Simulation summary

Formula & Space group & Case & Functional & Remark & Result \\
\hline
orthorhombic As1 Cu1 F1 O4 Sr1 & P2$_{1}$2$_{1}$2$_{1}$ & - & r2SCAN+U & - & bulk modulus B$_{0}$ 77 GPa \\
orthorhombic Cs1 Li1 Se1 & Cmcm & - & HSE06 & - & electron effective mass 0.34 m_e \\
rhombohedral Cu2 Pt1 Rh1 & R-3m & - & r2SCAN + SOC & - & spin-only magnetisation 0.10 T \\
monoclinic O5 Sc2 Sn2 & P2/c & - & r2SCAN+rVV10 & - & average volume per atom 15.7 Å³ per atom \\
rhombohedral Ca2 O8 Sr1 V2 & R-3 & - & r2SCAN & - & highest polar longitudinal optical phonon frequency 975 cm^-1 \\
Ti2W3 & R-3m & - & r2SCAN & - & density of states at the Fermi level with spin-orbit coupling 1.03 per eV per atom; E$_{coh}$ (SOC) 6.45 eV/atom \\
tetragonal C4 Nb1 Zr4 & I4/m & - & r2SCAN & - & d$_{NN}$(Zr–C) 2.22 angstrom; d$_{NN}$(Nb–C) 2.25 angstrom \\
orthorhombic Ni5 Pd1 Zn6 & Cmmm & - & r2SCAN & - & energy width ΔE of the hyperbolic window 0.00 eV; average interband dielectric loss factor ε″ over the 800–2500 nm band 20 \\
hexagonal sodium bromide & P6$_{3}$/mmc & - & derived from diffusion Monte Carlo on cohesion (with LDA's fixed nodes) and from the RPA on formation and cohesion (on r2SCAN's orbitals) & - & RPA underbinding in the cohesive energy 0.16 eV/atom \\
diamond-cubic elemental silicon & - & interstitial magnesium (Mg$_{\mathrm{i}}$) diffusion, charge state +2 & RPA+ on r2SCAN's orbitals & - & E$_{mig}$ for diffusion in three dimensions 1.05 eV \\
orthorhombic Cu1 Mg1 P1 & Pnma & phosphorus monovacancy (VP) & r2SCAN with HSE06 band edges & - & unpaired-spin count for q = +1 0.00; unpaired-spin count for q = 0 1 \\
rhombohedral Na8 O18 Si7 & R-3m & - & r2SCAN & - & average volume per atom 11.1 Å³ per atom \\
trigonal Al5 Cu1 & P-3m1 & - & MS0 & - & average volume per atom 15.3 Å³ per atom \\
triclinic Bi25 Ga1 O39 & P1 & lead replacing bismuth (PbBi), 1a site (0.25, 0.07, 0.58), most favorable growth conditions for the defect & r2SCAN with HSE06 band edges & further charges may be stable & formation energy in the +1 charge state with the Fermi level at the valence band maximum 0.77 eV; formation energy in the 0 charge state with the Fermi level at the valence band maximum 1.23 eV; formation energy in the -1 charge state with the Fermi level at the valence band maximum 1.83 eV \\
Au3 In2 Sn1 & - & (010) surface slab, thickness: approx. 8 Å, indexing: ordered cell & PBEsol & - & lattice constant a 8.374 angstrom; b lattice parameter 8.949 angstrom; mean nearest-neighbour (NN) spacing 2.765 angstrom; vertical distance between the top and bottom atoms 6.121 angstrom \\
cubic Au3 Ta1 Te4 & P-43m & at 300 kelvin & r2SCAN+rVV10 & - & lattice heat conductivity 1.9 W/(m·K); isotopically pure lattice thermal conductivity 1.9 W/(m·K); lattice thermal conductivity of a polycrystal with 100 nm grains 0.93 W/(m·K); lattice component of thermal diffusivity 1.4 mm²/s; volumetric specific heat at constant volume 1.34 MJ/(m³ K); heat-capacity-weighted anharmonic phonon linewidth as a percentage of frequency 2.9 \\